Simulation summary

Ba8NSe3S3 in R-3m was studied in r2SCAN+rVV10, where its net moment equals 0.98 μB/formula unit.
Within WC, Co3GdB2 in P6/mmm (remark: other calculations of this phase find no net moment) is found to have a net magnetic moment of 6.94 μB/formula unit.
Sc5Si3 in P6_3/mcm was studied in GGA-PBEsol, where its magnetic moment per formula unit equals 0.00 μB.
mercuric bromide in I-42d was studied in r2SCAN+rVV10, where its net moment per formula unit equals 0.00 μB.
V2Cr3Li3S8 in P-3m1 was studied in r2SCAN+rVV10, where its total magnetic moment per formula unit equals 9.00 μB.
Within r2SCAN+rVV10, Pd3SnO5 in P1 is found to have a total magnetic moment per formula unit of 0.00 μB.
Within GGA-PBEsol, NiPtCoFe3 in P4mm (remark: another spin order may be lower) is found to have a magnetic moment of 10.77 μB per formula unit.
SnTl4S3 in I4/mcm was studied in r2SCAN+rVV10, where its total magnetic moment equals 0.00 μB per formula unit.
Within r²SCAN, BiCl3 in R-3c is found to have a total magnetic moment of 0.00 μB per formula unit.
MnNiZnTe3 in P2_1/m was studied in r2SCAN+rVV10, where its total magnetic moment per formula unit equals 3.4 μB.
Within r²SCAN, BeSrSi5 in P2_1/c is found to have a magnetic moment of 0.00 μB/formula unit.
Within r²SCAN, Rh3Fe9B4 in Pm is found to have a magnetic moment per formula unit of 24.21 μB.
W4Mn3 in P6/mmm was studied in r²SCAN, where its total magnetic moment per formula unit equals 0.00 μB.
Within r2SCAN+rVV10, HgMg2S3 in Cmc2_1 is found to have a magnetic moment per formula unit of 0.00 μB.
Within r2SCAN+U, Eu2CoB2O6 in C2/m is found to have a net magnetic moment of 11.0 μB/formula unit.
Within r²SCAN, MgScHf3TiTa2N10 in Cm is found to have a net moment of 0.00 μB/formula unit.
Within GGA-PBE, Ga3CuNi2Nd3 in P-62m (remark: 4f moments left out) is found to have a magnetic moment per formula unit of 0.00 μB.
Within r²SCAN, MoVKO6 in Pnma is found to have a net magnetic moment of 0.00 μB/formula unit.
Within r2SCAN+rVV10, IrCdBi in F-43m is found to have a net magnetic moment of 0.00 μB/formula unit.
RuCu2O5 in C2/m was studied in r²SCAN, where its net magnetisation equals 0.00 μB per formula unit.
Within r²SCAN, Al3Rh2Y in P6/mmm is found to have a magnetic moment of 0.00 μB per formula unit.
Within r²SCAN, C14 ScFe2 in P63/mmc is found to have a total magnetic moment per formula unit of 3.43 μB.
Within r²SCAN, Co6HfSc5 in Cmmm is found to have a magnetic moment of 1.96 μB/formula unit.
Within r2SCAN+rVV10, Sn4TeSe3 in Pmn2_1 is found to have a magnetic moment per formula unit of 0.00 μB.
Ti3O4F2 in P4/mmm was studied in GGA-PBEsol, where its total magnetic moment per formula unit equals 0.00 μB.
Within GGA-PBE, Sn4La5 in P6_3/mcm is found to have a net magnetic moment of 0.00 μB/formula unit.
Within HSEsol, Ru2USi2 in I4/mmm is found to have a magnetic moment per formula unit of 2.6 μB.
Within GGA-PBE, TiTaN2 in P-6m2 is found to have a net magnetic moment of 0.84 μB/formula unit.
Within HSE, Ca4ZrTi3O12 in P-1 is found to have a total spin moment of 0.00 μB per formula unit.
CePd3S4 in Pm-3n was studied in r²SCAN (remark: the magnetic order is undecided), where its magnetic moment equals 0.00 μB/formula unit.
Within r2SCAN+rVV10, Bi2SnRb2 in Ibam is found to have a net magnetic moment of 0.00 μB per formula unit.
L12 Pt3Fe in Pm-3m was studied in GGA-PBEsol (remark: not the ground state), where its total magnetic moment per formula unit equals 4.34 μB.